Calculated properties

formula, space group, functional, result
Ta3W2Ti, Cmm2, MACE-MPA-0 (machine-learned potential), volume of the unit cell 207.7 Å³; number of formula units Z 2
monoclinic Li₂Fe₅S₈, "P2, no. 3", r2SCAN, volume of the unit cell (Z = 1) 301.5 Å³
orthorhombic KSrMnO₄, "P2₁2₁2₁, no. 19", r2SCAN+U, volume of the unit cell (28 atoms) 422.8 Å³; volume per atom 15.10 Å³
rhombohedral HgZn₄STe₄, "R3m, no. 160", PET-OMat-S (machine-learned potential), "volume of the unit cell (hexagonal axes, 30 atoms) 870.2 Å³"
tetragonal NaCu₇In₈Te₁₆, "I4̄, no. 82", HSEsol, volume of the unit cell 1933 Å³; number of formula units Z 2
Li4SiO4, Cmcm, LDA, volume of the unit cell (36 atoms) 312.0 Å³
hexagonal YSF, "P6̄m2, no. 187", PBEsol, volume of the unit cell (3 atoms) 49.15 Å³; volume per atom 16.38 Å³
orthorhombic MgSiO₃, "Pna2₁, no. 33", r2SCAN0, volume of the unit cell (40 atoms) 413.6 Å³